crystal & space group & method & number of electrons in occupied 5p states per Sn atom & centre of gravity of the occupied Sn 5p states with respect to the Fermi energy [eV] \\
\hline
Sc-Co-Sn compound Sc$_3$CoSn$_2$ & Pnma & r2SCAN & 3.4 & -2.55 \\